{"compound": "amorphous Sb32Se68", "method": "r²SCAN+rVV10", "remark": "a learned potential made the glass", "mean coordination": 2.46, "E_form [eV per atom]": -0.122}